First-principles data

Ta5Mn4Ir (P4/mmm) by HSE06 -> volume of the conventional unit cell (Z = 1) 145.0 Å³